Simulation summary

We ran r²SCAN on ScMgZr$_{2}$ intermetallic [Pmm2] and found that its wavelength (dip in reflectance) is 440 nm and its reflectance (dip in reflectance) is 54 %. We ran r²SCAN on NbV6Mo5 [Cmmm] and found that its wavelength (dip in reflectance) is 420 nm and its reflectance (dip in reflectance) is 55 %. We ran r²SCAN on MgHfCoNi intermetallic [F$\bar{4}$3m] and found that its wavelength (dip in reflectance) is 410 nm and its reflectance (dip in reflectance) is 41 %. We ran r²SCAN+rVV10 on Y$_{8}$P$_{3}$Te$_{3}$Se [R$\bar{3}$m] and found that its wavelength (dip in reflectance) is 560 nm and its reflectance (dip in reflectance) is 25 %. We ran r²SCAN+rVV10 on La$_{8}$Ir$_{3}$PdTe$_{4}$ (lanthanum iridium palladium telluride) [R$\bar{3}$m] and found that its wavelength (dip in reflectance) is 740 nm and its reflectance (dip in reflectance) is 24 %. We ran r²SCAN on BaSr2In4 [Immm] and found that its wavelength (dip in reflectance) is 740 nm and its reflectance (dip in reflectance) is 54 %. When 1H-CaAlSi is calculated with r²SCAN, the wavelength (dip in reflectance) is 690 nm and the reflectance (dip in reflectance) is 27 %. We ran r²SCAN on Ca$_{3}$Pd$_{4}$In$_{4}$ intermetallic [Immm] and found that its wavelength (dip in reflectance) is 440 nm and its reflectance (dip in reflectance) is 44 %. When BaRh$_{4}$Bi$_{12}$ intermetallic [Im$\bar{3}$] is calculated with r²SCAN+rVV10, the wavelength (dip in reflectance) is 400 nm and the reflectance (dip in reflectance) is 54 %. We ran r²SCAN on TaNbMoMn intermetallic [F$\bar{4}$3m] and found that its wavelength (dip in reflectance) is 650 nm and its reflectance (dip in reflectance) is 54 %. We ran r²SCAN+rVV10 on Nb2WS6 [C2/m] and found that its wavelength (dip in reflectance) is 410 nm and its reflectance (dip in reflectance) is 22 %. When Y2Au3Ga6 [P-62m] is calculated with r²SCAN, the wavelength (dip in reflectance) is 560 nm and the reflectance (dip in reflectance) is 50 %.